Zn0.25Mg0.75S0.5625Se0.4375/Ge interface, (110) orientation, at the in-plane lattice constant of GaAs
functional: HSE06 with spin–orbit coupling
hole barrier from the first layer into the second: -2.57 eV
computed first layer's gap: 3.55 eV
computed second layer's gap: 0.711 eV

AlxGa1−xN (x = 0.3125)/In0.125Al0.625Ga0.25N interface, (0001) orientation, at the in-plane lattice constant of GaN
functional: HSE06 with spin–orbit coupling
remark: this method failed a lab check: barrier for holes
hole barrier from the first layer into the second: 0.038 eV

β-Ga2O3/β-(AlxGa1−x)2O3 (x = 0.125) interface, (001) orientation, at the in-plane lattice constant of β-Ga2O3
functional: a dielectric-dependent hybrid with spin–orbit coupling
remark: this method failed a lab check: barrier for holes
hole barrier from the first layer into the second: 0.014 eV

CdS0.1875Se0.8125/In0.8125Al0.1875P0.75Sb0.25 on GaSb(110)
functional: HSE06 with spin–orbit coupling
hole barrier from the first layer into the second: -0.881 eV
computed first layer's gap: 1.44 eV
computed second layer's gap: 0.748 eV

Al0.5625Ga0.4375P0.6875Sb0.3125/ZnS0.25Se0.625Te0.125 interface, (110) orientation, at the in-plane lattice constant of Ge
functional: HSE06 with spin–orbit coupling
hole barrier from the first layer into the second: 0.838 eV
computed first layer's gap: 1.484 eV
computed second layer's gap: 2.150 eV

β-Al0.5In0.25Ga1.25O3/β-Ga2O3 on β-Al0.5Ga1.5O3(010)
functional: a dielectric-dependent hybrid with spin–orbit coupling
remark: this method failed a lab check: barrier for holes
hole barrier from the first layer into the second: 0.157 eV

Ge/AlAs0.9375P0.0625 on Ge(110)
functional: HSE06 with spin–orbit coupling
hole barrier from the first layer into the second: 1.293 eV
computed first layer's gap: 0.716 eV
computed second layer's gap: 1.984 eV

AlAs1−xPx (x = 0.1875)/InxAl1−xP (x = 0.4375) interface, (001) orientation, at the in-plane lattice constant of AlAs
functional: HSE06 with spin–orbit coupling
hole barrier from the first layer into the second: 0.198 eV
computed first layer's gap: 1.939 eV
computed second layer's gap: 2.153 eV

AlAs/InxAl1−xP (x = 0.4375) interface, (110) orientation, at the in-plane lattice constant of GaAs
functional: HSE06 with spin–orbit coupling
hole barrier from the first layer into the second: 0.265 eV
computed first layer's gap: 1.969 eV
computed second layer's gap: 2.196 eV

BaxPb1−xHfO3 (x = 0.5)/SrZrxHf1−xO3 (x = 0.75) interface, (001) orientation, at the in-plane lattice constant of Ca0.5Pb0.5HfO3
functional: a dielectric-dependent hybrid with spin–orbit coupling
hole barrier from the first layer into the second: 0.913 eV
computed first layer's gap: 3.99 eV
computed second layer's gap: 6.01 eV

AgNbxSb1−xO3 (x = 0.75)/BaxSr1−xTiO3 (x = 0.5) interface, (001) orientation, at the in-plane lattice constant of Ba0.5Sr0.5TiO3
functional: a dielectric-dependent hybrid with spin–orbit coupling
hole barrier from the first layer into the second: 0.324 eV
computed first layer's gap: 2.492 eV
computed second layer's gap: 3.286 eV

β-(AlxGa1−x)2O3 (x = 0.25)/β-Al1.25In0.5Ga0.25O3 interface, (010) orientation, at the in-plane lattice constant of β-Al1.25In0.5Ga0.25O3
functional: a dielectric-dependent hybrid with spin–orbit coupling
remark: this method failed a lab check: barrier for holes
hole barrier from the first layer into the second: 0.232 eV

YScO3/LaAl0.25Sc0.75O3 on PbTiO3(001)
functional: a dielectric-dependent hybrid with spin–orbit coupling
hole barrier from the first layer into the second: -0.073 eV
computed first layer's gap: 6.743 eV
computed second layer's gap: 6.293 eV

SrSnO3/KTaO3 interface, (001) orientation, at the in-plane lattice constant of SrSnO3
functional: a dielectric-dependent hybrid with spin–orbit coupling
hole barrier from the first layer into the second: -0.499 eV
computed first layer's gap: 4.281 eV
computed second layer's gap: 3.658 eV

AlP1−xSbx (x = 0.3125)/InxAl1−xP (x = 0.4375) interface, (001) orientation, at the in-plane lattice constant of GaAs
functional: HSE06 with spin–orbit coupling
hole barrier from the first layer into the second: 0.674 eV
computed first layer's gap: 1.424 eV
computed second layer's gap: 2.177 eV